Computed values

When KPbCl3 (Pnma) is calculated with r2SCAN+rVV10, the unit-cell volume (Z = 4) is 613.0 Å³ and the volume per atom is 30.65 Å³.
We ran DFT (r2SCAN) on Mg3Sc4Se8 (C2/m) and found that its unit-cell volume is 648.9 Å³, its number of atoms in the cell is 30 and its volume per atom is 21.63 Å³.
We ran DFT (r2SCAN) on CsRbHf6O13 (Cm) and found that its unit-cell volume (Z = 2) is 661.5 Å³ and its volume per atom is 15.75 Å³.
We ran DFT (r2SCAN) on NbWMo2 (P4/mmm) and found that its unit-cell volume (Z = 1) is 64.84 Å³.
When HfZrSe4 (R-3m) is calculated with DFT (PBEsol), the unit-cell volume (hexagonal axes) is 379.2 Å³, the number of atoms in the cell is 18 and the volume per atom is 21.07 Å³.
We ran PET-MAD-S 1.6 (machine-learned potential) on La₅Pb₃ (P6₃/mcm) and found that its unit-cell volume (16 atoms) is 563.6 Å³.
We ran DFT (r2SCAN) on ReTc₂Si (P4/mmm) and found that its unit-cell volume is 54.24 Å³ and its number of atoms in the cell is 4.
We ran DFT (r2SCAN) on Ba₂ZrSnO₆ (P4/mmm) and found that its unit-cell volume is 145.2 Å³, its number of formula units Z is 1 and its volume per atom is 14.52 Å³.
When RbKH₂I₄ (I222) is calculated with optB88-vdW, the unit-cell volume is 570.9 Å³, the number of formula units Z is 2 and the volume per atom is 35.68 Å³.
When HfTi₂S₆ (P3̄1m) is calculated with rev-vdW-DF2, the unit-cell volume (Z = 1) is 179.6 Å³.
We ran PET-OMAD-S (machine-learned potential) on NbVRu₃Ge₂ (R3m) and found that its unit-cell volume (hexagonal axes, 21 atoms) is 311.3 Å³.
When CeIrPt₂B (P4mm) is calculated with DFT (r2SCAN), the unit-cell volume (Z = 1) is 79.45 Å³.
When Ba3Hf2Nb2O12 (Pn-3m) is calculated with hybrid DFT (HSE06), the unit-cell volume is 545.3 Å³, the number of formula units Z is 2 and the volume per atom is 14.35 Å³.
We ran DFT (PBEsol) on Ag2Au2SnPbO4 (C2) and found that its unit-cell volume is 334.5 Å³ and its number of formula units Z is 2.
When ordered Ti₂MnRh₂AuAl₁.₅Ga₀.₅ (Fmm2) is calculated with PET-OMAD-S (machine-learned potential), the unit-cell volume (64 atoms) is 889.7 Å³ and the volume per atom is 13.90 Å³.
We ran DFT (r2SCAN) on BeS (P4₂/mnm) and found that its unit-cell volume (8 atoms) is 121.2 Å³ and its volume per atom is 15.15 Å³.
When PdCu₃ (P6₃/mmc) is calculated with DFT (PBEsol), the unit-cell volume (Z = 2) is 97.58 Å³.
When CdIn₄Sb₄Se (R3m) is calculated with r2SCAN+rVV10, the unit-cell volume (hexagonal axes) is 1006 Å³, the number of atoms in the cell is 30 and the volume per atom is 33.52 Å³.
We ran PET-OMat-S (machine-learned potential) on scheelite-type PrAsO₄ and found that its unit-cell volume (24 atoms) is 319.8 Å³.
When Hf₂Mo₂CN (Cmmm) is calculated with DFT (PBEsol), the unit-cell volume (Z = 2) is 165.0 Å³ and the volume per atom is 13.75 Å³.
We ran SevenNet-l3i5 (machine-learned potential) on CaPtZnAl₂ (I4mm) and found that its unit-cell volume is 196.1 Å³, its number of atoms in the cell is 10 and its volume per atom is 19.61 Å³.
When TbCo₄Ga (P6/mmm) is calculated with DFT (PBE), the unit-cell volume is 255.8 Å³ and the number of atoms in the cell is 18.
We ran PET-OMat-S (machine-learned potential) on HfSn3O8 (P2) and found that its unit-cell volume (Z = 1) is 148.7 Å³ and its volume per atom is 12.39 Å³.
We ran DFT (r2SCAN) on AgPt₃O₄ (Pm3̄n) and found that its unit-cell volume is 191.0 Å³ and its number of atoms in the cell is 16.